DFT results

Cr3 Ti4 in I4/mmm by PET-OMat-S (machine-learned potential) → cell volume 204.1 Å³, number of formula units Z 2
As2 Ga3 Sb1 in I-4m2 by PET-OMAD-S (machine-learned potential) → cell volume 294.8 Å³, number of atoms in the cell 12
Hf2RhPt3 in P4mm by HISS → cell volume 100.9 Å³, number of atoms in the cell 6
Ga1 In1 Se3 Te1 Zn1 in P1 by r²SCAN → cell volume (Z = 1) 194.4 Å³, volume per atom 27.77 Å³
W3Mo5 in P-4m2 by EAM (force field) → cell volume 126.5 Å³, number of formula units Z 1, volume per atom 15.82 Å³
strontium diazenide (SrN2) in C2/c by HSE06 → cell volume 184.4 Å³, number of formula units Z 4, volume per atom 15.37 Å³
Fe1 La1 Si3 in Fmm2 by GGA-PBEsol → cell volume 331.1 Å³, number of atoms in the cell 20
La2SnI2 in R-3m by PET-OMat-S+D3(BJ) (machine-learned potential) → cell volume (hexagonal axes, 15 atoms) 582.1 Å³